Calculated properties

orthorhombic Cd1 Cs1 Tb1 Te3 in Cmcm by HSE06+D3 → cell volume V (Z = 4) 837.8 Å³, volume per atom 34.91 Å³
rhombohedral CsOsF6 (cesium hexafluoroosmate(V)) in R-3 by r2SCAN → volume of the conventional unit cell (hexagonal axes) 427.7 Å³, number of formula units Z 3, volume per atom 17.82 Å³
tetragonal ordered Si0.5Ge0.5O2 in P-42_1m by PBEsol → unit cell volume 104.4 Å³, number of atoms in the cell 12
monoclinic S5 Se1 Sr6 in C2/m by PET-OMAD-S (machine-learned potential) → unit-cell volume (Z = 2) 650.5 Å³, volume per atom 27.10 Å³
monoclinic ordered InSe0.5S0.5 in Cm by MACE-MPA-0+D3(BJ) (machine-learned potential) → cell volume V 456.9 Å³, number of atoms in the cell 16, volume per atom 28.55 Å³
trigonal Eu3 N4 O9 Si6 in P3 by PBE+U → volume of the conventional unit cell (22 atoms) 297.7 Å³, volume per atom 13.53 Å³
LiIrAs2O6 in R3 by r2SCAN (remark: doubtful: two programs disagree under PBEsol) → unit cell volume (hexagonal axes, 30 atoms) 367.7 Å³
cubic Ag1 Ir7 in Fm-3m by MACE-MPA-0 (machine-learned potential) → cell volume 466.5 Å³, number of atoms in the cell 32
monoclinic Mo1 W1 in P2_1/m by PBE → unit cell volume 63.77 Å³, number of formula units Z 2, volume per atom 15.94 Å³
Y2Sc3InN6 in Cm by AM05 → unit-cell volume 301.9 Å³, number of atoms in the cell 24
tetragonal Ni6 W1 Zn1 in P4/mmm by TM (remark: doubtful: the cell isn't fully relaxed) → cell volume 89.88 Å³, number of formula units Z 1
orthorhombic Ba2 Ce1 Cu4 O8 in Cmmm by r²SCAN+U → cell volume 411.3 Å³, number of atoms in the cell 30